{"compound": "Pb₄SnSe₅", "space_group": "Immm", "method": "DFT (PBEsol)", "unit-cell volume [Å³]": 559.7, "number of formula units Z": 2}
{"compound": "TiGaH6", "space_group": "R-3m", "method": "DFT (r2SCAN)", "volume of the unit cell (hexagonal axes) [Å³]": 155.4, "number of atoms in the cell": 24, "volume per atom [Å³]": 6.477}
{"compound": "Cs₄PdPtH₄", "space_group": "Cmmm", "method": "DFT (PBEsol)", "volume of the unit cell (20 atoms) [Å³]": 503.3}
{"compound": "Na₂TlBC₂", "space_group": "P6̄m2", "method": "PET-MAD-S 1.6 (machine-learned potential)", "volume of the unit cell (Z = 1) [Å³]": 90.79}
{"compound": "Y₂In₃Ge", "space_group": "Pmm2", "method": "DFT (r2SCAN)", "unit cell volume [Å³]": 148.0, "number of atoms in the cell": 6, "volume per atom [Å³]": 24.67}
{"compound": "In3P2As", "space_group": "Pmn21", "method": "DFT (r2SCAN)", "unit cell volume (12 atoms) [Å³]": 319.4, "volume per atom [Å³]": 26.62}
{"compound": "K3NaAg2H6", "space_group": "P-3m1", "method": "DFT (r2SCAN)", "cell volume V [Å³]": 230.3, "number of formula units Z": 1}
{"compound": "GeCSi₄N₈", "space_group": "R3m", "method": "DFT-LDA", "unit-cell volume (hexagonal axes, Z = 3) [Å³]": 349.3}
{"compound": "pyrochlore Nd₂Zr₂O₇", "method": "r2SCANh", "cell volume V (88 atoms) [Å³]": 1222}
{"compound": "Mg₃CdTe₄", "space_group": "P4̄3m", "method": "PET-OMat-S+D3(BJ) (machine-learned potential)", "unit cell volume [Å³]": 267.4, "number of formula units Z": 1}
{"compound": "TiBiS₂", "space_group": "P6̄m2", "method": "DFT-LDA", "unit cell volume (Z = 1) [Å³]": 82.01, "volume per atom [Å³]": 20.50}
{"compound": "BaLu₂O₄", "space_group": "Cmcm", "method": "MACE-MPA-0 (machine-learned potential)", "cell volume [Å³]": 425.8, "number of atoms in the cell": 28}
{"compound": "Zn₂PbO₄", "space_group": "Fd3̄m", "method": "DFT (PBE)", "unit cell volume [Å³]": 707.0, "number of formula units Z": 8}
{"compound": "GaGeCO₆", "space_group": "P1̄", "method": "r2SCAN+rVV10", "unit-cell volume [Å³]": 499.7, "number of formula units Z": 4}
{"compound": "TaTiCo₅Ru", "space_group": "Pmm2", "method": "SevenNet-0 (machine-learned potential)", "cell volume V (8 atoms) [Å³]": 98.84}
{"compound": "Mn₃Co₃Si₂", "space_group": "R3m", "method": "DFT (PBEsol)", "unit-cell volume (hexagonal axes) [Å³]": 257.3, "number of formula units Z": 3}
{"compound": "GeSi₃O₈", "space_group": "C2/m", "method": "DFT (PBEsol)", "unit cell volume (24 atoms) [Å³]": 197.7, "volume per atom [Å³]": 8.238}
{"compound": "CdSc2S4", "space_group": "R-3m", "method": "HSE06+D3", "unit cell volume (hexagonal axes) [Å³]": 447.1, "number of atoms in the cell": 21, "volume per atom [Å³]": 21.29}
{"compound": "B1 CrN", "method": "DFT (r2SCAN)", "remark": "not the ground state; doubtful", "unit cell volume (Z = 4) [Å³]": 73.70, "volume per atom [Å³]": 9.213}
{"compound": "Ga2Hf5N3", "space_group": "R-3m", "method": "DFT (r2SCAN)", "cell volume V (hexagonal axes, 30 atoms) [Å³]": 438.0, "volume per atom [Å³]": 14.60}
{"compound": "Ti2HfVSi8", "space_group": "C222", "method": "rev-vdW-DF2", "unit cell volume [Å³]": 342.1, "number of atoms in the cell": 24, "volume per atom [Å³]": 14.25}
{"compound": "Ti₂Mn₂Ir₂AlGe", "space_group": "P4̄m2", "method": "PET-OMat-S (machine-learned potential)", "volume of the conventional unit cell (Z = 1) [Å³]": 108.7}
{"compound": "NaTaO3", "space_group": "R-3c", "method": "hybrid DFT (HSE06)", "volume of the unit cell (hexagonal axes, Z = 6) [Å³]": 354.9}
{"compound": "Co₂AgCu₂", "space_group": "C2/m", "method": "EAM (force field)", "unit cell volume (10 atoms) [Å³]": 128.7}
{"compound": "LiBeAs", "space_group": "P6₃mc", "method": "PBEsol+D3(BJ)", "unit cell volume [Å³]": 76.09, "number of formula units Z": 2}
{"compound": "MgCdZnTe₃", "space_group": "Cm", "method": "r2SCAN+D3(BJ)", "unit-cell volume (Z = 2) [Å³]": 382.1}
{"compound": "PbAs2S4", "space_group": "R-3m", "method": "r2SCAN+rVV10", "volume of the unit cell (hexagonal axes, 21 atoms) [Å³]": 457.4}
{"compound": "Ga₂S₂Se", "space_group": "Cc", "method": "Hartree-Fock", "conventional cell volume [Å³]": 513.3, "number of atoms in the cell": 20, "volume per atom [Å³]": 25.67}
{"compound": "BiTaO₄", "space_group": "I4₁/amd", "method": "SevenNet-0 (machine-learned potential)", "unit cell volume (Z = 4) [Å³]": 387.5}
{"compound": "LiCuBeSnS₄", "space_group": "I4̄", "method": "DFT (r2SCAN)", "volume of the unit cell [Å³]": 302.6, "number of formula units Z": 2, "volume per atom [Å³]": 18.91}
{"compound": "YLuS₃", "space_group": "R32", "method": "DFT (PBE)", "volume of the unit cell (hexagonal axes, 30 atoms) [Å³]": 743.2}
{"compound": "Sr₂BiNbO₆", "space_group": "P4/mmm", "method": "MACE-MPA-0 (machine-learned potential)", "volume of the unit cell (Z = 1) [Å³]": 155.6}